DFT results

monoclinic Zr3Au2Ga4 [C2/m] by r²SCAN -> partial DOS of Zr 4d states at E_F per eV and Zr atom 0.91, partial DOS of Au 5d states at E_F per eV and Au atom 0.13, partial DOS of Ga 4s states at E_F per eV and Ga atom 0.011, partial DOS of Ga 4p states at E_F per eV and Ga atom 0.19
orthorhombic SrCu5In2 [Immm] by r²SCAN -> nearest-neighbour Cu–Cu distance 2.37 Å, closest Cu–In contact distance 2.67 Å, closest Sr–Cu contact distance 3.19 Å
triclinic C11H12Cl2 [P-1] by r²SCAN+rVV10 -> shear modulus 6.0 GPa, Young's modulus 15.2 GPa, ν 0.27, D_calc 1.46 g/cm³, modulus of hydrostatic compression 10.7 GPa, universal elastic anisotropy index 0.84
monoclinic EuMoO4F [P2_1/c] by r²SCAN -> effective mass of electrons along the crystallographic a axis 22 m_0
brannerite-type MgV2O6 by r²SCAN -> electron Fröhlich parameter α_e 3.37, binding energy of the electron polaron 275 meV, hole polaron coupling constant (Froehlich alpha) 2.89, hole polaron stabilization energy 242 meV, hole-polaron mass m_pol 4.3 m_0
orthorhombic BaCuScTe2Se [Cmcm], Te on the Se site (Te_Se), growth conditions giving the lowest defect formation energy by r²SCAN+rVV10 with HSE06 band edges -> defect formation enthalpy with the Fermi energy at midgap 0.02 eV
trigonal WMoTe2Se2 [P3m1], for T = 600 K by r²SCAN+rVV10 -> phonon frequency at 50% of cumulative κ_lat (grain size 100 nm) 65 cm-1, phonon frequency at 90% of cumulative κ_lat (grain size 100 nm) 112 cm-1
quartz (SiO2) [P3_221], B substitutional on Si (B_Si) by r²SCAN with HSE06 band edges (remark: further charges may be stable) -> no. of unpaired electrons for defect charge 0 1, no. of unpaired electrons for defect charge -1 0.00